DFT results

The (10-1) surface of RbCrO3Cl (P21/c) (ending in Cl over half a plane of O, Cr (out of CrO), Rb (out of RbO), O (out of RbO), O (out of CrO), Cl, half a plane of O and CrO) was studied in DFT (r2SCAN), where its energy of occupied surface states above the valence band maximum equals 0.45 eV and its azimuthally averaged tensile surface stress equals 0.1 N/m.

The (110) surface of Lu2Si2O7 (C2/m) (ending in 2 O over Lu) was studied in DFT (r2SCAN), where its energy of occupied surface states above the valence band maximum equals 0.52 eV, its depth of empty surface states below the conduction band minimum equals 0.11 eV and its azimuthally averaged tensile surface stress equals 1.9 N/m.

The (100) surface of Ca2SiSe4 (Pnma) (ending in Ca over 2 Se) was studied in r2SCAN+rVV10, where its energy of occupied surface states above the valence band maximum equals 0.81 eV and its azimuthally averaged tensile surface stress equals -1.0 N/m.

Within DFT (r2SCAN), the BaCu(PO4)F(100) surface (P212121, No. 19) (O-terminated, with O beneath) is found to have an energy of occupied surface states above the valence band maximum of 0.18 eV, a depth of empty surface states below the conduction band minimum of 0.22 eV and an azimuthally averaged tensile surface stress of 0.9 N/m.